According to DFT (r2SCAN), CaMg5Ag2 intermetallic in Immm has a C_abs/V of a small sphere in water (400–700 nm) of 17 μm²/μm³ and a C_abs/V of a small sphere in water (700–1350 nm) of 2.5 μm²/μm³.